First-principles data

Mg$_3$ZnSe$_4$ in P-43m was studied in r²SCAN, where its calculated E$_g$ (direct) equals 2.80 eV.